Calculated properties

compound, space group, functional, result
NaZrBr4, "P2/m, #10", r²SCAN+rVV10, unit cell volume (6 atoms) 173.8 Å³
GaAl4As5, "P21, #4", r²SCAN+rVV10, unit cell volume 453.8 Å³; number of atoms in the cell 20
Zr2RuPd, "P4/mmm, #123", PET-OMat-S (machine-learned potential), unit cell volume 72.77 Å³; number of atoms in the cell 4
ilmenite-type ZnGeO3, "R-3, #148", HSE, "unit cell volume (hexagonal axes, 30 atoms) 296.4 Å³"
MgAu3, "Cmmm, #65", PET-OMAD-S (machine-learned potential), unit cell volume 134.3 Å³; number of formula units Z 2; volume per atom 16.79 Å³
IrGe, "Pnma, #62", SOGGA, unit cell volume 121.9 Å³; number of atoms in the cell 8
fluorite-type SrCl2, "Fm-3m, #225", GGA-PBEsol, unit cell volume (12 atoms) 329.4 Å³
Ti5Ir3, Im-3m, PET-OMat-S (machine-learned potential), unit cell volume (Z = 2) 243.9 Å³; volume per atom 15.24 Å³
Pr2O3, "P-3m1, #164", GGA-PBEsol, unit cell volume 72.50 Å³; number of atoms in the cell 5
Co2MnPd, "P4/nmm, #129", GGA-PBEsol, unit cell volume 94.36 Å³; number of atoms in the cell 8; volume per atom 11.79 Å³
MgCd2, Fd-3m, r²SCAN, unit cell volume 529.0 Å³; number of atoms in the cell 24
SrZn2SnGe, I4mm, PET-OMAD-S (machine-learned potential), unit cell volume (Z = 2) 219.0 Å³